First-principles data

Formula & Space group & System & Functional & Remark & Result & measured \\
\hline
NaTl2InBr6 (sodium thallium indium bromide) & #148 & - & r²SCAN+rVV10 & - & volume 31.5 Å3/atom & - \\
monoclinic MoTe2(001) with a rutile-type RuO2(100) overlayer & - & - & r²SCAN+rVV10 & - & separation work 0.40 J m⁻²; shortest distance across the interface 2.85 Å; contact potential difference Φ(RuO2) − Φ(MoTe2) 1.02 eV & - \\
Mn2CoAl intermetallic & #225 & - & DFT (r2SCAN) & - & magnetization M 2.07 Bohr magnetons per atom & Mn2CoAl (inverse Heusler, F-43m): saturation moment per atom = 0.5 μB \\
Co3SnN (cobalt tin nitride) & #227 & - & DFT (r2SCAN) & - & N(E_F) 0.38 per eV per atom & - \\
Mg2CdZnTe2Se2 & Pmm2 & - & DFT (r2SCAN) & - & minimum optical phonon frequency ω_min at the Γ point (imaginary modes negative) 41.60 cm⁻¹; ⟨ε_∞⟩ 5.757; static refractive index n(0) averaged over directions 2.399 & - \\
NiCuAl2 intermetallic & #123 & lattice fixed to that of NiPtAl2 & PET-OMat-S (machine-learned potential) & - & minimum optical phonon frequency ω_min at the Γ point (imaginary modes negative) 116.7 cm⁻¹ & - \\
AgBaTeCl & #129 & - & r²SCAN+rVV10 & - & Bader partial charge averaged over Ag sites 0.09 e; Bader partial charge averaged over Ba sites 1.51 e; Bader partial charge averaged over Te sites -0.80 e; Bader partial charge averaged over Cl sites -0.80 e & - \\
AlGaPSb & #25 & +2% biaxial strain parallel to (010) & DFT (r2SCAN) & - & largest Al–ligand distance in the first coordination shell 2.655 Å; out-of-plane strain ε_⊥ for the (010) orientation -0.987 % & - \\
Na2CrSiO7C & #11 & - & r²SCAN+U & - & magnetic polarization J 0.16 T & - \\
Cd3MgS2Se2 & #42 & - & r²SCAN+D3(BJ) & - & formation enthalpy -0.98 eV/atom & - \\
glassy Se-Sb-Te (39 at.% Sb and 21 at.% Te, balance Se) & - & - & r²SCAN+rVV10 & a learned potential made the glass & static dielectric constant ε_0 42.1 & - \\
BaRh2In intermetallic & #194 & (10-10) surface, 4.0-Å-thick slab & PET-OMat-S (machine-learned potential) & - & surface energy σ 1.07 J m⁻² & - \\